DFT results

compound	space group	method	net magnetization [μB/atom]
RbNaTiO3	Cmcm	r²SCAN	0.00